Calculated properties

Al4Os3Ru (Im-3m, no. 229); DFT (PBEsol); unit-cell volume: 214.0 Å³; number of atoms in the cell: 16; volume per atom: 13.38 Å³
CuRh2Ge (Fm-3m, no. 225); hybrid DFT (HSE06); unit-cell volume (Z = 4): 207.5 Å³; volume per atom: 12.97 Å³
Pt2NiScLa2C4 (Pm, no. 6); DFT (r2SCAN); volume of the conventional unit cell: 1307 Å³; number of atoms in the cell: 80
ScRhPt2 (P4/mmm); hybrid DFT (HSE06); unit cell volume (4 atoms): 61.04 Å³
WMo3 (P4/mmm); DFT (r2SCAN); volume of the unit cell: 62.78 Å³; number of atoms in the cell: 4
Ga3AlNa4P4H4 (Cm, no. 8); DFT (PBEsol); volume of the unit cell: 544.1 Å³; number of formula units Z: 2
CdHg2Te2S (Cc, no. 9); r²SCAN+rVV10; unit cell volume (24 atoms): 749.8 Å³
Ba4Pd2Zn (Cm); DFT (r2SCAN); unit cell volume (Z = 4): 1051 Å³
Cr2MnO4 (I41/amd, no. 141); PBE+U; unit cell volume: 317.0 Å³; number of atoms in the cell: 28
PbSn (I-4m2, no. 119); PET-MAD-S 1.6 (machine-learned potential); unit-cell volume (4 atoms): 121.0 Å³
Sb3AlP4 (P-4m2, no. 115); DFT (PBE); volume of the conventional unit cell (Z = 1): 212.1 Å³
Ca4Sr3 (I4/mmm, no. 139); WC; cell volume (14 atoms): 606.6 Å³
Hg3Sn2Se2Te3 (Imm2, no. 44); DFT (PBEsol); volume of the conventional unit cell: 533.3 Å³; number of atoms in the cell: 20
YTa3N6 (P21/m); DFT (r2SCAN); unit cell volume: 227.0 Å³; number of formula units Z: 2; volume per atom: 11.35 Å³
TiTa2ZrSi4 (Pmm2, no. 25); DFT (PBEsol) (remark: doubtful); cell volume V (8 atoms): 126.3 Å³
Al2BP3 (P3m1, no. 156); DFT (PBEsol); unit cell volume: 209.0 Å³; number of formula units Z: 2
PdTiSi2 (Pmn21, no. 31); DFT (PBEsol); cell volume V (Z = 2): 112.9 Å³
Ga3CuAs2Se2 (P-4m2, no. 115); TM; volume of the unit cell: 176.1 Å³; number of atoms in the cell: 8; volume per atom: 22.01 Å³
ZrNiGe4 (P4/mmm); MACE-MPA-0 (machine-learned potential) (remark: doubtful: it relaxed to a cell whose proportions differ from the given one's by over 8%); unit cell volume: 111.8 Å³; number of atoms in the cell: 6
Yb2O2(CN2) (P-3m1); DFT (r2SCAN); volume of the conventional unit cell (7 atoms): 92.54 Å³
GaSc2N3 (P-3m1, no. 164); LAK; conventional cell volume (6 atoms): 65.95 Å³
Pt2Ge (I4/mmm, no. 139); PET-MAD-S 1.6 (machine-learned potential); unit-cell volume (6 atoms): 98.89 Å³
AlMg3 (Pm-3m, no. 221); DFT (r2SCAN); conventional cell volume: 82.60 Å³; number of formula units Z: 1; volume per atom: 20.65 Å³
Zr3Co7Ni2 (R-3m); DFT (r2SCAN); cell volume V (hexagonal axes, 36 atoms): 479.9 Å³